Calculated properties

At the Boltzmann equation in r2SCAN+U, with Mg's mass set to 65.4 level, normal spinel dimagnesium titanate (temperature: 300, mass of: Mg, mass: 65.4) shows an orientation-averaged phonon thermal conductivity at 300 K from the Boltzmann transport equation using r²SCAN+U and a modified mass for one element of 19.56 W/(m K), a maximum directional κ_lat at T = 300 K from the phonon BTE with r²SCAN+U force constants and an artificial mass for one element of 19.56 W/(m K), a lowest directional κL at 300 K (r2SCAN+U, phonon BTE, one element's mass altered) of 19.56 W/(m K), a lattice thermal conductivity anisotropy ratio κ_max/κ_min at 300 K (BTE, r2SCAN+U, one element's mass changed) of 1.00, an isotopically pure κ_lat at 300 K (orientational average, phonon BTE, r²SCAN+U, mass substitution on one element) of 20.02 W/(m K) and a mean phonon Γ/ω at 300 K (r2SCAN+U BTE, atomic mass of one species altered) of 1.35 %.